CaPtGa4 (Cmcm)
functional: r²SCAN
volume of the unit cell: 442.8 Å³
number of atoms in the cell: 24

trigonal Ti2W7 (P-3m1)
functional: EAM (force field)
volume of the unit cell (Z = 1): 146.6 Å³

Mg2AlB4O (R-3m)
functional: r²SCAN
unit-cell volume (hexagonal axes): 432.0 Å³
number of atoms in the cell: 48

tetragonal Bi2ClDyO4 (P4/mmm)
functional: r²SCAN
cell volume: 133.6 Å³
number of formula units Z: 1
volume per atom: 16.70 Å³

monoclinic NdTa2Zr3 (P21/c)
functional: r²SCAN
unit cell volume (Z = 12): 1685 Å³

orthorhombic Cu3Ni3Sn2 (Pmmm)
functional: r²SCAN
conventional cell volume: 105.5 Å³
number of atoms in the cell: 8

orthorhombic ORuZr3 (Cmcm)
functional: r²SCAN
unit cell volume (Z = 4): 335.8 Å³
volume per atom: 16.79 Å³

monoclinic Ge3Ni6Sc4Sn (Pm)
functional: MACE-MPA-0 (machine-learned potential)
volume of the unit cell: 217.8 Å³
number of formula units Z: 1

hexagonal AuZn (P63/mmc)
functional: PBEsol
cell volume: 71.94 Å³
number of formula units Z: 2

CoAl6 (Cmcm)
functional: r²SCAN
cell volume (28 atoms): 410.2 Å³
volume per atom: 14.65 Å³

orthorhombic O3RuYb (Pnma)
functional: SevenNet-0 (machine-learned potential)
cell volume (20 atoms): 226.6 Å³

monoclinic B3N4Sc (C2/m)
functional: r2SCAN+D3(BJ)
conventional cell volume: 319.1 Å³
number of formula units Z: 4
volume per atom: 9.971 Å³

Au
functional: rSCAN
unit-cell volume (4 atoms): 70.91 Å³

C10H8N3O6V (C2)
functional: rVV10
cell volume V (56 atoms): 554.6 Å³

monoclinic O5SeTl12 (C2/m)
functional: r2SCAN+rVV10
unit cell volume: 868.0 Å³
number of atoms in the cell: 36
volume per atom: 24.11 Å³

rhombohedral La2NiO12Sr2W2 (R-3m)
functional: PBEsol
unit-cell volume (hexagonal axes, 57 atoms): 703.8 Å³